## Lu5N4 [R-3m]
optB88-vdW results
density of states within about 0.2 eV of the Fermi level: 0.296 states/eV per atom

## RuW2N3 [Cm], on the lattice of TiW2N3
hybrid DFT (HSE06) results
density of states within about 0.2 eV of the Fermi level: 0.330 states/eV per atom

## TiCuB [P-3m1], -3% biaxial strain in the (0001) plane
DFT-LDA results
remark: doubtful: the average over energy may be far from the value at the Fermi level itself, and can even change the other way
density of states within about 0.2 eV of the Fermi level: 0.543 states/eV per atom

## MoCr7 [I4/mmm], (001) biaxial strain, ε_∥ = +2%, ε_⊥ = 0
DFT (PBEsol) results
density of states within about 0.2 eV of the Fermi level: 0.752 states/eV per atom
energy relative to the unstrained cell: 18.74 meV/atom
mean in-plane stress, positive in tension: 12.18 GPa